C18H20CuN4O6 (P-1, triclinic) was studied in r2SCAN+rVV10, where its copper site moment equals 0.64 μB. Within r²SCAN, LaMnSbO (P4/nmm, tetragonal) (T = 600 K) is found to have a grain-interior phonon thermal conductivity parallel to a at 100 nm grain size of 2.8 W/m·K, a lattice contribution to the thermal conductivity along b within one grain of size 100 nm of 2.8 W/m·K and a κ_L along c in a single 100 nm grain of 1.1 W/m·K. Within GGA-PBEsol, KZnP (potassium zinc phosphide) (P4/nmm, tetragonal) is found to have a calculated band-gap energy of 0.28 eV. ordered Mg0.25Zn0.75Se(110) surface (I-42m, tetragonal) (Zn2Se2-terminated, with MgZnSe2 beneath, from the bulk band edges) was studied in HSE06, where its conduction band minimum below the vacuum level equals 3.90 eV.